DFT results

When rhombohedral MnWF6 (space group R-3, #148) is calculated with DFT-r2SCAN, the unit cell volume (hexagonal axes, Z = 3) is 400.8 Å³. We ran DFT (LDA) on tetragonal SrPd2As2 (space group I4/mmm, #139) and found that its cell volume (Z = 2) is 189.5 Å³ and its volume per atom is 18.95 Å³. When cubic ordered Cd0.75Hg0.25Te (space group P-43m, #215) is calculated with PET-OMAD-S (machine-learned potential), the conventional cell volume is 274.8 Å³ and the number of atoms in the cell is 8. When bcc Cs is calculated with DFT-PBE, the unit cell volume is 234.2 Å³ and the number of atoms in the cell is 2. When cubic TiPtAl2 (space group Fm-3m, #225) is calculated with DFT-PBE, the unit cell volume (Z = 4) is 243.3 Å³. We ran MACE-MPA-0 (machine-learned potential) on Zr2GeSiO8 (space group I-4) and found that its cell volume V (24 atoms) is 253.8 Å³ and its volume per atom is 10.58 Å³. When orthorhombic PbSn2HgTe4 (space group Cmmm, #65) is calculated with PET-MAD-S 1.6 (machine-learned potential), the cell volume is 513.0 Å³ and the number of atoms in the cell is 16. We ran DFT-r2SCAN on cubic Sr2YTaO6 (space group Fm-3m, #225) and found that its conventional cell volume (Z = 4) is 580.8 Å³ and its volume per atom is 14.52 Å³. We ran PBEsol+D3(BJ) on tetragonal RbN2 (space group I4/mmm, #139) and found that its unit cell volume (6 atoms) is 119.8 Å³ and its volume per atom is 19.97 Å³. We ran DFT-HSE06 on tetragonal Sc3InS6 (space group I41/amd, #141) and found that its unit-cell volume is 1840 Å³, its number of formula units Z is 8 and its volume per atom is 23.00 Å³. When monoclinic Ir2Cu2Rh (space group C2/m, #12) is calculated with DFT-r2SCAN, the unit-cell volume (Z = 2) is 132.4 Å³ and the volume per atom is 13.24 Å³. We ran DFT-r2SCAN on rhombohedral NdAl(BO3)2 (space group R-3, #148) and found that its unit cell volume (hexagonal axes) is 308.4 Å³ and its number of formula units Z is 3. When monoclinic TiGe3 (space group P21/m, #11) is calculated with DFT-r2SCAN, the unit cell volume (80 atoms) is 1550 Å³ and the volume per atom is 19.38 Å³. We ran DFT-HSE06 on Ba4SrPbN2Bi2 (space group Cmmm) and found that its cell volume (20 atoms) is 636.3 Å³ and its volume per atom is 31.82 Å³. We ran SCAN on NbCo4Al5 (space group P4/mmm) and found that its unit cell volume is 121.7 Å³ and its number of formula units Z is 1. We ran BLYP on GdFe3(BO3)4 (space group R32) and found that its unit cell volume (hexagonal axes) is 636.0 Å³ and its number of atoms in the cell is 60. We ran DFT-r2SCAN on orthorhombic EuPdGa2 (space group Cmcm, #63) and found that its volume of the unit cell is 324.3 Å³ and its number of atoms in the cell is 16. We ran DFT-r2SCAN on hexagonal Y4GaC2Bi (space group P-6m2, #187) and found that its unit cell volume (Z = 1) is 177.5 Å³. We ran DFT-PBEsol on orthorhombic In4GaBP6 (space group C222, #21) and found that its unit cell volume (24 atoms) is 520.6 Å³. When minium (Pb3O4) is calculated with RPBE, the volume of the unit cell (28 atoms) is 583.8 Å³. We ran r²SCAN+D4 on cubic Laves phase YAl2 and found that its unit cell volume (Z = 8) is 480.2 Å³ and its volume per atom is 20.01 Å³. We ran PBE+U on cubic EuZr3O4F6 (space group Fm-3m, #225) and found that its unit cell volume is 1340 Å³ and its number of formula units Z is 8. We ran DFT-r2SCAN on cubic YMgCuZn (space group F-43m, #216) and found that its volume of the unit cell (16 atoms) is 300.5 Å³. When monoclinic Zn2ZrF8 (space group C2/m, #12) is calculated with DFT-PBEsol, the conventional cell volume is 279.6 Å³ and the number of formula units Z is 2.